Simulation summary

Task: estimate the TPSS result for MgZn<sub>2</sub>Se<sub>3</sub> in #164.
Answer: D(E) averaged from about 0.4 eV below to about 0.4 eV above E<sub>F</sub> 0.246 states/eV per atom

Task: estimate the r2SCAN result for YSc5S6 in C2/m.
Answer: Y-site V<sub>zz</sub> -0.26 ×10²¹ V/m² and EFG asymmetry parameter η at the Y site 0.29

Task: estimate the PET-OMat-S (machine-learned potential) result for Ti<sub>3</sub>TaAl<sub>2</sub>N<sub>2</sub> in #164 (P-3m1 order with 0% unlike pairs).
Answer: formation enthalpy -1.08 eV atom⁻¹

Q: What does r2SCAN give for thortveitite-type cadmium pyrovanadate?
A: The vibrational free energy at 50 K is 67 meV/atom, the vibrational free energy at 100 K is 64 meV/atom, the vibrational free energy at 200 K is 52 meV/atom, the vibrational free energy at 298 K is 32 meV/atom, the vibrational free energy at 600 K is -64 meV/atom and the vibrational free energy at 1000 K is -247 meV/atom.

Q: What does r2SCAN give for RbOH in Cmc21?
A: The hole effective mass along the a axis is 1.7 m_0 and the effective mass of holes in the c direction is 2.4 m_0.

Task: estimate the HSE06 result for CuC<sub>5</sub>N<sub>2</sub>H<sub>5</sub>I in #2.
Answer: calculated VBM–CBM gap 1.61 eV

Task: estimate the r2SCAN result for CsNaBi<sub>3</sub> in #69.
Answer: ρ 6.054 g/cm3, nearest-neighbor distance averaged over all atoms 3.245 Å, a 9.065 Å, cell length b 10.31 Å, unit cell dimension c 18.38 Å and average Na-site bond length (10 nearest neighbors) 3.710 Å

Task: estimate the r2SCAN+rVV10 result for beta′-arsenic telluride.
Answer: mean Bader basin volume V<sub>Bader</sub> of As 20.7 Å3 and mean Bader basin volume V<sub>Bader</sub> of Te 33.9 Å3